Computed values

We ran the study of a defect (r2SCAN, against HSE06's band edges) on the aluminum interstitial (Alᵢ) in triclinic CaSi₂O₅ and found that its defect's formation energy in mid-gap, under the growth that favours it is 4.23 eV and its interstitial's formation energy in mid-gap, from its element is 2.48 eV.
We ran the study of a defect (r2SCAN+rVV10, against HSE06's band edges, with one trapped carrier's self-interaction removed) on arsenic-site germanium (Ge_As) in Al₅As₃Se₃ [Pmc2₁] and found that its defect's formation energy in mid-gap, under the growth that favours it is 0.73 eV.
When the lithium interstitial (Liᵢ) in triclinic zinc molybdate is calculated with the study of a defect (r2SCAN, against HSE06's band edges, with one trapped carrier's self-interaction removed), the defect's formation energy in mid-gap, under the growth that favours it is -0.17 eV and the interstitial's formation energy in mid-gap, from its element is -2.97 eV.
When sulfur-site arsenic (As_S) in CuBe₂GaS₄ [I-42m] is calculated with the study of a defect (r2SCAN, against HSE06's band edges), the defect's formation energy in mid-gap, under the growth that favours it is 1.07 eV.
When interstitial Cl in clinoenstatite (MgSiO3) [P21/c] is calculated with the study of a defect (r2SCAN, against HSE06's band edges), the defect's formation energy in mid-gap, under the growth that favours it is 5.10 eV and the mid-gap cost of interstitial Cl from its element is 3.90 eV.
We ran the study of a defect (r2SCAN, against HSE06's band edges) on the iron interstitial (Feᵢ) in indium monosulfide [I4/mmm] and found that its defect's formation energy in mid-gap, under the growth that favours it is 0.62 eV and its interstitial's formation energy in mid-gap, from its element is 0.62 eV.
We ran the study of a defect (r2SCAN, against HSE06's band edges) on zinc-site copper (Cu_Zn) in BaZnOTe [P6₃mc] and found that its defect's formation energy in mid-gap, under the growth that favours it is -0.01 eV.
When Zn on In's site in In3AlSeS5 [P31] is calculated with the study of a defect (r2SCAN, against HSE06's band edges, with one trapped carrier's self-interaction removed), the defect's formation energy in mid-gap, under the growth that favours it is 0.88 eV.
When magnesium-site lithium (Li_Mg) in ordered MgSn₀.₅Ge₀.₅P₂ [I-4] is calculated with the study of a defect (r2SCAN, against HSE06's band edges), the defect's formation energy in mid-gap, under the growth that favours it is 0.76 eV and the defect's formation energy in mid-gap on its cheapest site, under the growth that favours it is 0.71 eV.